[r²SCAN] PdSrAs [P63/mmc, no. 194] (remark: without LO-TO splitting): top optical phonon = 222 cm-1
[r²SCAN] V2IrPt8 [C2/m]: field gradient Vzz (V) = -1.49 ×10²¹ V/m², quadrupole coupling size (V) = 1.87 MHz, highest NQR line (V) = 0.396 MHz
[r²SCAN] Au3Ni2Ti3 [P-62m, no. 189]: reflectance (450 nm) = 53 %, reflectance (550 nm) = 56 %, reflectance (633 nm) = 56 %, reflectance (650 nm) = 55 %
[r²SCAN] NiCr3N [P21/m, no. 11]: nearest neighbours (Cr–N) = 1.95 Å, nearest neighbours (Cr–Ni) = 2.49 Å
[r2SCAN+U+rVV10] Co5(TeO3)4Cl2 [C2/c]: largest spin moment within a sphere = 2.58 μB, best other order less best altermagnet = -2.0 meV per magnetic atom
[r2SCAN+rVV10] Sn3SbTe2 [I4mm, no. 107]: states at the Fermi level per eV per atom of its element (Sn 5s) = 0.12, states at the Fermi level per eV per atom of its element (Sn 5p) = 0.16, states at the Fermi level per eV per atom of its element (Sb 5s) = 0.034, states at the Fermi level per eV per atom of its element (Sb 5p) = 0.54, states at the Fermi level per eV per atom of its element (Te 5s) = 0.021, states at the Fermi level per eV per atom of its element (Te 5p) = 0.23
[r²SCAN] delta′-Ti2N [I41/amd]: field gradient Vzz (Ti) = 6.26 ×10²¹ V/m², field gradient's asymmetry (Ti) = 0.78, quadrupole coupling size (Ti) = 37.4 MHz, highest NQR line (Ti) = 7.49 MHz, field gradient Vzz (N) = 0.14 ×10²¹ V/m², field gradient's asymmetry (N) = 0.00
[HSE06] SnNi [P213, no. 198]: lowest optical phonon at the zone centre (negative if imaginary) = 68.89 cm⁻¹
[r²SCAN] UMnSe3 [Cmcm, no. 63]: hole mass (along c) = 0.56 m_e, hole mass (along a) = 0.93 m_e, hole mass (along b) = 3.3 m_e
[PBEsol+DMFT] W3VSe8 [Pmm2, no. 25], -1.5% (010) biaxial strain, out-of-plane dimension fixed: largest lasting moment of a d shell in the paramagnet = 0.368 μB, largest instantaneous moment of a d shell = 1.841 μB, mass enhancement of the quasiparticles = 1.249
[MS-B86bl] BiPd3Ca2 [R-3m, no. 166], Sr substitutional on Ca, 12.5% Sr substitution: density of states within about 0.4 eV of the Fermi level = 0.452 states/eV per atom
[r²SCAN] Al3CoHf2 [Cmmm, no. 65]: energy of formation = -0.32 eV/atom